Simulation summary

SrSe (Fm-3m) / LDA / unit cell volume: 230.9 Å³ / number of atoms in the cell: 8
Ge5P6 (C2/m) / HSE06 / volume of the conventional unit cell (Z = 8): 2273 Å³
CsTl3Br8 (P-3m1) / r2SCAN+rVV10 / unit cell volume: 581.6 Å³ / number of formula units Z: 1 / volume per atom: 48.47 Å³
Na2BrCl (Cmmm) / PBEsol / unit cell volume (16 atoms): 535.7 Å³ / volume per atom: 33.48 Å³
Na3WO3F3 (R3) / LDA / unit cell volume (hexagonal axes): 377.3 Å³ / number of atoms in the cell: 30
orthorhombic VIr / PBEsol / volume of the unit cell: 106.9 Å³ / number of formula units Z: 4
AgAu2Sn (F-43m) / PET-OMAD-S (machine-learned potential) / conventional cell volume: 296.8 Å³ / number of atoms in the cell: 16
rock-salt ZnTe (Fm-3m) / revPBE / cell volume V (8 atoms): 201.9 Å³